{"compound": "Ni4 Sb4 Ti1 Zr2", "space_group": "I-42m", "method": "r2SCAN meta-GGA", "remark": "signs depend on the cell's orientation", "electronic EO coefficient r41^el [pm/V]": 1.24, "electronic EO coefficient r63^el [pm/V]": 1.21}
{"compound": "Sc2ZrCo2", "space_group": "C2/c", "method": "r2SCAN meta-GGA", "absolute value of the nuclear quadrupole coupling constant of zirconium [MHz]": 32.8, "highest NQR transition frequency for Zr [MHz]": 9.10, "Vzz(Co) [×10²¹ V/m²]": 2.56, "EFG asymmetry (Co)": 0.27, "absolute value of the nuclear quadrupole coupling constant of cobalt [MHz]": 26.0, "highest NQR transition frequency for Co [MHz]": 5.53}
{"compound": "Ba2IrZnN", "space_group": "P4/mmm", "method": "AM05", "minimum optical phonon frequency ω_min at the Γ point (imaginary modes negative) [cm⁻¹]": 24.97}
{"compound": "Al2 As1 Ga2 P2 Sb1", "space_group": "Pmm2", "method": "PET-OMAD-S (machine-learned potential)", "minimum optical phonon frequency ω_min at the Γ point (imaginary modes negative) [cm⁻¹]": 66.63}